compound; symmetry; functional; volume of the conventional unit cell (32 atoms) [Å³]
Rh7V; Fm-3m, no. 225; DFT (LDA); 420.3